formula; space group; method; result
NaSr2AcTe4; P2/m; r2SCAN+rVV10; "unit cell volume (8 atoms) 293.7 Å³; volume per atom 36.71 Å³"
Mg6ZnIn5; P2/m; r²SCAN; "unit cell volume (12 atoms) 262.1 Å³; volume per atom 21.84 Å³"
Sc2NiPd; P4/mmm; r²SCAN; unit cell volume (4 atoms) 66.88 Å³
NaNO3; R32; r2SCAN0; "conventional cell volume (hexagonal axes, 15 atoms) 185.6 Å³; volume per atom 12.37 Å³"
Zr2N; Pnnm; SevenNet-0 (machine-learned potential); "cell volume V 96.98 Å³; number of formula units Z 2"
UCo4Pb; F-43m; HSE; "unit cell volume 329.7 Å³; number of formula units Z 4; volume per atom 13.74 Å³"
NaSrScMoO6; Pc; r²SCAN; unit-cell volume (Z = 2) 246.8 Å³
HgAlNO; Pmma; r²SCAN; volume of the unit cell (Z = 2) 127.0 Å³
chalcopyrite MgSiAs2; I-42d; r²SCAN; "conventional cell volume 373.9 Å³; number of atoms in the cell 16; volume per atom 23.37 Å³"
Pb3ZnSTe2Se; Pm; r²SCAN; "volume of the unit cell 251.1 Å³; number of atoms in the cell 8"
AuCu3-type YIn3; Pm-3m; GGA-PBE; "volume of the unit cell 100.1 Å³; number of formula units Z 1"
TaNb4N5; P-6m2; GGA-PBEsol; "cell volume 106.5 Å³; number of formula units Z 1; volume per atom 10.65 Å³"
KIrIn2; Cmcm; r²SCAN; conventional cell volume (16 atoms) 427.8 Å³
NaCuSe; P4/nmm; r2SCAN+rVV10; "unit cell volume (6 atoms) 110.1 Å³; volume per atom 18.35 Å³"
anti-ThCr2Si2-type Gd2BiO2; -; r²SCAN; "unit cell volume 208.4 Å³; number of formula units Z 2"
Sn2GeS6; P-31m; HSE06+D3; "unit cell volume 187.7 Å³; number of atoms in the cell 9"